Compound & Symmetry & Method & θ_CW [K] \\
\hline
orthorhombic As1 Cd1 Cu1 H1 O5 & Pnma, no. 62 & r2SCAN+U & -2.0 \\
triclinic In2 Ni1 Se4 & P1, no. 1 & r2SCAN+rVV10 & -83 \\